Computed values

Calculations on TiIn₃N₄ in Pm with PBEsol+DMFT yield an electronic specific heat coefficient of 11.624 mJ/(mol K²).
With PBEsol+DMFT, we obtain for Ni2Se in Cmcm (-2% uniaxial strain along [001]) an electronic specific heat coefficient of 11.481 mJ/(mol K²).
Calculations on FeGa₄Al in I4/mcm (uniaxial strain ∥ [110]: +3%) with PBEsol+DMFT yield an electronic specific heat coefficient of 16.518 mJ/(mol K²).
With PBEsol+DMFT, we obtain for D019 MoRh₃ in P6₃/mmc an electronic specific heat coefficient of 9.148 mJ/(mol K²).